Simulation summary

## NaIn(PO4)F (C2/c)
r²SCAN results
electron mass (at 18° from the normal to the ab plane): 0.49 m_e
electron mass (along b): 0.50 m_e
electron mass (at 18° from a): 0.55 m_e